* CoPtPdNi (space group Pmmm): GGA-PBEsol unit cell volume 51.07 Å³, number of formula units Z 1, volume per atom 12.77 Å³